{"compound": "tin carbide", "space_group": "P6_3mc, No. 186", "method": "PBEsol", "unit cell volume (8 atoms) [Å³]": 126.8, "volume per atom [Å³]": 15.86}
{"compound": "GdScWO6", "space_group": "P321", "method": "r2SCAN+U", "unit cell volume [Å³]": 344.5, "number of atoms in the cell": 27, "volume per atom [Å³]": 12.76}
{"compound": "Zn3In", "space_group": "I4/mmm, No. 139", "method": "PBE", "conventional cell volume (8 atoms) [Å³]": 145.2}
{"compound": "LiIrIn2", "space_group": "Fm-3m", "method": "LDA", "cell volume V [Å³]": 261.7, "number of atoms in the cell": 16}
{"compound": "FrPO2N2H4", "space_group": "P43212", "method": "r2SCAN", "cell volume (40 atoms) [Å³]": 508.0}
{"compound": "TlPt2S3", "space_group": "P-3m1, No. 164", "method": "r2SCAN", "conventional cell volume (Z = 2) [Å³]": 268.1}
{"compound": "HfRuNiSi2", "space_group": "Cccm, No. 66", "method": "SevenNet-l3i5 (machine-learned potential)", "unit cell volume [Å³]": 294.2, "number of atoms in the cell": 20, "volume per atom [Å³]": 14.71}
{"compound": "ditantalum silicide", "space_group": "P4/nmm, No. 129", "method": "BEEF-vdW", "conventional cell volume (Z = 2) [Å³]": 100.1}
{"compound": "NbWS4", "space_group": "Cm, No. 8", "method": "r2SCAN+D3(BJ)", "unit cell volume [Å³]": 221.9, "number of formula units Z": 2, "volume per atom [Å³]": 18.49}
{"compound": "Li8Si", "space_group": "I4/mmm, No. 139", "method": "r2SCAN", "cell volume [Å³]": 311.2, "number of formula units Z": 2}
{"compound": "potassium nitrate phase II", "method": "BLYP", "cell volume (Z = 4) [Å³]": 352.6, "volume per atom [Å³]": 17.63}
{"compound": "HfMoV2S8", "space_group": "P2/m", "method": "LDA", "unit-cell volume [Å³]": 201.5, "number of atoms in the cell": 12}
{"compound": "In3GaS3Se3", "space_group": "R3, No. 146", "method": "LDA", "conventional cell volume (hexagonal axes, 30 atoms) [Å³]": 667.1, "volume per atom [Å³]": 22.24}
{"compound": "Ba2LaTaO6", "space_group": "C2/m, No. 12", "method": "SevenNet-l3i5 (machine-learned potential)", "unit cell volume [Å³]": 331.7, "number of atoms in the cell": 20}
{"compound": "Cs3CuS", "space_group": "P63/mmc", "method": "r2SCAN", "unit-cell volume (10 atoms) [Å³]": 536.2}
{"compound": "InAl3N2As2", "space_group": "P3m1, No. 156", "method": "r2SCAN-L", "unit cell volume [Å³]": 139.6, "number of atoms in the cell": 8, "volume per atom [Å³]": 17.45}